Calculated properties

We ran DFT-r2SCAN on Cr$_4$Al$_{11}$ (P-1) and found that its states at the Fermi level per eV per atom of its element (Cr 3d) is 0.73 and its states at the Fermi level per eV per atom of its element (Al 3p) is 0.13.
When ScAg7Zn5 (Imm2) is calculated with DFT-r2SCAN, the states at the Fermi level per eV per atom of its element (Sc 3d) is 1.59, the states at the Fermi level per eV per atom of its element (Ag 4d) is 0.046 and the states at the Fermi level per eV per atom of its element (Zn 3d) is 0.007.
When Y$_6$Mn$_2$In (Immm) is calculated with DFT-r2SCAN, the states at the Fermi level per eV per atom of its element (Y 4d) is 0.81, the states at the Fermi level per eV per atom of its element (Mn 3d) is 0.56, the states at the Fermi level per eV per atom of its element (In 5s) is 0.014 and the states at the Fermi level per eV per atom of its element (In 5p) is 0.29.
When Ti$_5$Ru (P6$_3$/mmc) is calculated with DFT-r2SCAN, the states at the Fermi level per eV per atom of its element (Ti 3d) is 1.02 and the states at the Fermi level per eV per atom of its element (Ru 4d) is 0.18.
We ran r2SCAN+rVV10 on Sc$_5$Te$_4$ (I4/m) and found that its states at the Fermi level per eV per atom of its element (Sc 3d) is 1.06, its states at the Fermi level per eV per atom of its element (Te 5s) is 0.005 and its states at the Fermi level per eV per atom of its element (Te 5p) is 0.081.
We ran DFT-r2SCAN on NbCo$_4$Ru (F-43m) and found that its states at the Fermi level per eV per atom of its element (Nb 4d) is 0.82, its states at the Fermi level per eV per atom of its element (Co 3d) is 0.58 and its states at the Fermi level per eV per atom of its element (Ru 4d) is 0.71.
When Mg$_2$AgIn$_8$ (P4/mmm) is calculated with DFT-r2SCAN, the states at the Fermi level per eV per atom of its element (Ag 4d) is 0.064, the states at the Fermi level per eV per atom of its element (In 5s) is 0.13 and the states at the Fermi level per eV per atom of its element (In 5p) is 0.34.
We ran DFT-r2SCAN on Hf$_3$Co$_2$Cu (Cmmm) and found that its states at the Fermi level per eV per atom of its element (Hf 5d) is 0.55, its states at the Fermi level per eV per atom of its element (Co 3d) is 0.19 and its states at the Fermi level per eV per atom of its element (Cu 3d) is 0.13.
We ran DFT-r2SCAN on SmMgPt (P-62m) and found that its states at the Fermi level per eV per atom of its element (Sm 5d) is 1.33 and its states at the Fermi level per eV per atom of its element (Pt 5d) is 0.19.
We ran DFT-r2SCAN on Y$_2$ScCu$_4$Ge$_4$ (Immm) and found that its states at the Fermi level per eV per atom of its element (Y 4d) is 0.28, its states at the Fermi level per eV per atom of its element (Sc 3d) is 0.40, its states at the Fermi level per eV per atom of its element (Cu 3d) is 0.077, its states at the Fermi level per eV per atom of its element (Ge 4s) is 0.011 and its states at the Fermi level per eV per atom of its element (Ge 4p) is 0.16.
We ran DFT-r2SCAN on Ba3Pt4Ge4 (Immm) and found that its states at the Fermi level per eV per atom of its element (Ba 5d) is 0.43, its states at the Fermi level per eV per atom of its element (Pt 5d) is 0.31, its states at the Fermi level per eV per atom of its element (Ge 4s) is 0.038 and its states at the Fermi level per eV per atom of its element (Ge 4p) is 0.59.
When ScHf3Mo8 (R3m) is calculated with DFT-r2SCAN, the states at the Fermi level per eV per atom of its element (Sc 3d) is 0.44, the states at the Fermi level per eV per atom of its element (Hf 5d) is 0.48 and the states at the Fermi level per eV per atom of its element (Mo 4d) is 0.46.